DFT results

compound, space group, method, result
tetragonal Pt₂TaGa, P4/mmm, r2SCAN, volume of the conventional unit cell 61.80 Å³; number of formula units Z 1; volume per atom 15.45 Å³
monoclinic HfCl₂Br₂, P2/c, PET-MAD-S 1.6+D3(BJ) (machine-learned potential), unit-cell volume 300.5 Å³; number of formula units Z 2
cubic LaAlO3, Pm-3m, PBE, unit-cell volume (5 atoms) 55.28 Å³; volume per atom 11.06 Å³
LaScAl2O6, Imm2, MACE-MPA-0 (machine-learned potential), cell volume (Z = 2) 210.9 Å³
Li2MoTe3, Pc, r2SCAN, volume of the unit cell 1845 Å³; number of atoms in the cell 72
Pb5SSe4, I4/mmm, PBEsol, conventional cell volume 557.8 Å³; number of formula units Z 2; volume per atom 27.89 Å³
orthorhombic Sc₂SbBi, Pbcm, PBEsol, cell volume V 413.7 Å³; number of formula units Z 4
SrRuS3, Pnma, MACE-MPA-0 (machine-learned potential), unit cell volume 403.9 Å³; number of formula units Z 4
rhombohedral MgHg₂Zn₂S₅, R3m, PET-MAD-S 1.6 (machine-learned potential), "cell volume (hexagonal axes, 30 atoms) 681.8 Å³; volume per atom 22.73 Å³"
cubic Rh₂FeSn, Fm3̄m, r2SCAN, unit cell volume (16 atoms) 240.2 Å³
KZnLaH6, P3m1, MACE-MPA-0 (machine-learned potential), conventional cell volume (Z = 1) 101.0 Å³
tetragonal VAu, P4/mmm, HISS, cell volume V (2 atoms) 30.29 Å³
CsNaZnGeP4, I-4, r2SCAN+rVV10, unit-cell volume 415.2 Å³; number of formula units Z 2
ScHfAu4, C2/m, PBEsol, unit cell volume (Z = 2) 214.6 Å³
tetragonal TeMoO₆, P4mm, WC, volume of the unit cell 115.1 Å³; number of formula units Z 1
monoclinic InGa₃N₄, Pm, r2SCAN, conventional cell volume 98.85 Å³; number of atoms in the cell 8; volume per atom 12.36 Å³